First-principles data

Task: estimate the r2SCAN with HSE06 band edges result for interstitial Sr in SrCu2O4 (space group I41/a) (in equilibrium with the phases into which the crystal would decompose) (remark: further charges may be stable).
Answer: formation energy at the VBM for charge state +2 2.57 eV, formation energy at the VBM for charge state +1 3.26 eV and formation energy at the VBM for charge state 0 5.00 eV

Task: estimate the r2SCAN+rVV10 result for RbLiUTe3 (space group Cmcm).
Answer: splitting between the top valence band and the next same-spin band 0.01 eV

Q: What does r2SCAN with HSE06 band edges give for a Mg substitutional on Cu in wurtz-stannite Cu2CdSnS4 (in the growth environment that most promotes this defect)?
A: The formation energy at the VBM for charge state +1 is -0.21 eV, the formation energy at the VBM for charge state 0 is 0.91 eV and the formation energy at the VBM for charge state -1 is 2.31 eV.

Q: What does r²SCAN give for Mg4GaSn2 (space group I4/mmm)?
A: The ratio of absorption cross-section to particle volume for a small sphere suspended in water at wavelengths of 400 to 700 nm is 10 μm²/μm³ and the ratio of absorption cross-section to particle volume for a small sphere suspended in water at wavelengths of 700 to 1350 nm is 4.2 μm²/μm³.

Q: What does r2SCAN+rVV10 give for C12H13Cl3N4O (space group P-1)?
A: The average partial charge on carbon by Bader partitioning is 0.31 e, the average partial charge on hydrogen by Bader partitioning is 0.08 e, the average partial charge on oxygen by Bader partitioning is -1.20 e, the average partial charge on nitrogen by Bader partitioning is -0.73 e and the average partial charge on chlorine by Bader partitioning is -0.19 e.

Q: What does r²SCAN give for BaRu2O5 (space group P63mc)?
A: The average volume per atom is 12.9 Å^3/atom.

Q: What does r²SCAN give for C34H28CaN2O8P2 (space group C2)?
A: The bandgap (r2SCAN, SOC not included) is 2.86 eV.

Q: What does r²SCAN give for a random alloy of ZrC0.233N0.767 (space group Fm-3m)?
A: The mean separation between nearest-neighbor zirconium and carbon atoms is 2.30 Å and the mean separation between nearest-neighbor zirconium and nitrogen atoms is 2.31 Å.

Task: estimate the r2SCAN+U result for green phase BaLu2CuO5.
Answer: magnetic moment per atom 0.00 μB/atom

Task: estimate the r²SCAN result for HfPt (space group P21/m).
Answer: ⟨d_NN⟩ (Pt site, 9-fold coordination) 2.830 Å

Q: What does r²SCAN give for Sr2Ga5Sn (space group Cmcm)?
A: The number of electrons in occupied 5p states per Sn atom is 3.3 and the E_F-referenced center of mass of the occupied Sn 5p partial DOS is -2.43 eV.

Q: What does r2SCAN+rVV10 give for SnSb3Se6 (space group P21/m)?
A: The average partial charge on tin by Bader partitioning is 0.97 e, the average partial charge on antimony by Bader partitioning is 1.02 e and the average partial charge on selenium by Bader partitioning is -0.67 e.

Task: estimate the r2SCAN+rVV10 result for Rb2CuScBr6 (space group Fm-3m).
Answer: centre of gravity of the occupied Br 4p states with respect to the top of the valence band -3.05 eV

Task: estimate the r2SCAN+rVV10 result for ScAlN2(100) on top of Au(111) (remark: carriers leaked into the film; this method missed its lab check).
Answer: film ε_∞,zz (z along the surface normal) 5.41

Q: What does HSE give for Rb3CuBr5 (space group Ibam)?
A: The calculated min. direct gap is 1.64 eV.

Task: estimate the GGA-PBEsol result for GaAl3P2Sb2 (space group P-4m2) (+1% strain applied along the [001] axis).
Answer: lowest q = 0 optical phonon frequency ν_opt (minus sign if imaginary) 50.06 cm⁻¹

Q: What does HSE06 with spin–orbit coupling give for InAs0.9375Sb0.0625/In0.125Ga0.875Sb on InAs0.9375Sb0.0625(001)?
A: The ΔE_c (In0.125Ga0.875Sb relative to InAs0.9375Sb0.0625) is 0.798 eV, the ΔE_v (InAs0.9375Sb0.0625 relative to In0.125Ga0.875Sb) is -0.555 eV, the calculated band gap E_g of InAs0.9375Sb0.0625 is 0.207 eV and the calculated band gap E_g of In0.125Ga0.875Sb is 0.449 eV.

Q: What does r2SCAN+U give for NiGeO3 (space group R-3)?
A: The E_f is -1.66 eV per atom.

Task: estimate the HSE result for Cs2NiFeO4 (space group P2221).
Answer: magnetic moment per atom 0.00 μB/atom

Q: What does r²SCAN give for SrCaY2In4 (space group R-3m)?
A: The average interband contribution to Im(ε) in the 800–2500 nm range is 18.

Task: estimate the r2SCAN+rVV10 with HSE06 band edges result for ThIr5(10-10) deposited on Ga2Te5(121) (remark: this method failed a lab check: a barrier's change between two metals on one substrate).
Answer: n-type SBH 0.489 eV and p-type SBH 1.01 eV

Task: estimate the HSE result for orthorhombic perovskite NdGaO3.
Answer: crystallographic density D_x 7.53 g/cc and energy above the lowest-energy combination of other phases 21 meV/atom
Measurements on it find a density of 7.561 g/cm³ (perovskite, from unit-cell volume).

Q: What does r²SCAN give for FeNi4Ga (space group C2/m)?
A: The magnetic moment per atom is 0.00 μB/atom.

Q: What does HSE give for LaCu2 (space group I41/amd)?
A: The calculated electronic band gap is 0.00 eV.